Simulation summary

With r2SCAN+rVV10, we obtain for CuSe6F2 (space group P-1) a mean Bader charge (Cu) of 1.01 e, a mean Bader charge (Se) of 0.08 e and a mean Bader charge (F) of -0.73 e.
Calculations on NbCo5 (space group Cmmm) with r2SCAN yield a mean Bader charge (Nb) of 1.15 e and a mean Bader charge (Co) of -0.23 e.
With r2SCAN, we obtain for LaFe₉Al₂ (space group P4/mbm) a mean Bader charge (La) of 1.36 e, a mean Bader charge (Fe) of -0.32 e and a mean Bader charge (Al) of 0.77 e.
With r2SCAN+rVV10, we obtain for K₂TlBSe₃ (space group P2₁/m) a mean Bader charge (K) of 0.81 e, a mean Bader charge (Tl) of 0.47 e, a mean Bader charge (B) of 0.86 e and a mean Bader charge (Se) of -0.99 e.
Calculations on Eu₃Ga₂As₄ (space group C2/c) with r2SCAN+rVV10 yield a mean Bader charge (Eu) of 1.36 e, a mean Bader charge (Ga) of 0.62 e and a mean Bader charge (As) of -1.33 e.
With r2SCAN, we obtain for K₂CeUO₆ (space group Fm3̄m) a mean Bader charge (K) of 0.86 e, a mean Bader charge (Ce) of 2.39 e, a mean Bader charge (U) of 2.98 e and a mean Bader charge (O) of -1.18 e.
With r2SCAN+rVV10, we obtain for CsKCd2BiSb (space group P3m1) a mean Bader charge (Cs) of 0.72 e, a mean Bader charge (K) of 0.77 e, a mean Bader charge (Cd) of 0.13 e, a mean Bader charge (Bi) of -0.82 e and a mean Bader charge (Sb) of -0.92 e.
With r2SCAN, we obtain for Y₂V₂Co₁₅ (space group R3̄m) a mean Bader charge (Y) of 1.67 e, a mean Bader charge (V) of 0.86 e and a mean Bader charge (Co) of -0.34 e.
Calculations on SrCa₂Mg₃ (space group P4/mmm) with r2SCAN yield a mean Bader charge (Sr) of 1.14 e, a mean Bader charge (Ca) of 1.20 e and a mean Bader charge (Mg) of -1.18 e.
Calculations on YCr₂Fe₁₀ (space group Immm) with r2SCAN yield a mean Bader charge (Y) of 1.66 e, a mean Bader charge (Cr) of 0.42 e and a mean Bader charge (Fe) of -0.25 e.
Calculations on HfCu₂Ag (space group Fm3̄m) with r2SCAN yield a mean Bader charge (Hf) of 1.63 e, a mean Bader charge (Cu) of -0.53 e and a mean Bader charge (Ag) of -0.56 e.
With r2SCAN, we obtain for RhCuZnGa (space group Pmmm) a mean Bader charge (Rh) of -0.67 e, a mean Bader charge (Cu) of -0.07 e, a mean Bader charge (Zn) of 0.34 e and a mean Bader charge (Ga) of 0.39 e.
Calculations on Fr₂PbO₃ (space group Cmcm) with r2SCAN yield a mean Bader charge (Fr) of 0.85 e, a mean Bader charge (Pb) of 1.91 e and a mean Bader charge (O) of -1.20 e.
Calculations on NiRh₂Cu (space group I4̄m2) with r2SCAN yield a mean Bader charge (Ni) of 0.14 e, a mean Bader charge (Rh) of -0.16 e and a mean Bader charge (Cu) of 0.18 e.
Calculations on BaRhAgSb2 (space group P4/nmm) with r2SCAN+rVV10 yield a mean Bader charge (Ba) of 1.27 e, a mean Bader charge (Rh) of -0.76 e, a mean Bader charge (Ag) of -0.18 e and a mean Bader charge (Sb) of -0.17 e.
With r2SCAN, we obtain for ZnTiSb(PO₄)₃ (space group R3c) a mean Bader charge (Zn) of 1.48 e, a mean Bader charge (Ti) of 2.42 e, a mean Bader charge (Sb) of 2.15 e, a mean Bader charge (P) of 3.88 e and a mean Bader charge (O) of -1.47 e.